Calculated properties

With PET-OMat-S (machine-learned potential), we obtain for Cu2CdSiSe4 (space group Pmn21) a lowest Γ-point phonon frequency excluding acoustic modes (imaginary reported as negative) of 28.73 1/cm.
Calculations on Pb2HfO4 (space group P42/mbc, #135) with DFT-r2SCAN yield a lowest Γ-point phonon frequency excluding acoustic modes (imaginary reported as negative) of 33.40 1/cm, an ε∞ (isotropic average) of 4.734, a n∞ (orientational average) of 2.176 and a refractive index difference ne − no of 0.050.
With PET-MAD-S 1.6 (machine-learned potential), we obtain for Sc3GaAlN5 (space group I4mm, #107) a lowest Γ-point phonon frequency excluding acoustic modes (imaginary reported as negative) of 75.15 1/cm.
Calculations on Cd2HfO4 (space group C2/m, #12) ((001) in-plane biaxial strain of +2.25%, no out-of-plane cell relaxation) with DFT-r2SCAN yield a lowest Γ-point phonon frequency excluding acoustic modes (imaginary reported as negative) of 54.10 1/cm.
With DFT-PBEsol, we obtain for CdZrGeO5 (space group C2/c, #15) a lowest Γ-point phonon frequency excluding acoustic modes (imaginary reported as negative) of -46.97 1/cm, an ε∞ (isotropic average) of 4.090 and a n∞ (orientational average) of 2.022.
With DFT-PBEsol, we obtain for MnSn (space group P213, #198) (using the MnGe cell parameters) a lowest Γ-point phonon frequency excluding acoustic modes (imaginary reported as negative) of 124.3 1/cm.
With MACE-MPA-0 (machine-learned potential), we obtain for La4Tl2O (space group I4/mmm, #139) a lowest Γ-point phonon frequency excluding acoustic modes (imaginary reported as negative) of 37.75 1/cm.
With DFT-HSE06, we obtain for Ca2ScRuO6 (space group Fm-3m) (remark: not the ground state) a lowest Γ-point phonon frequency excluding acoustic modes (imaginary reported as negative) of -219.3 1/cm.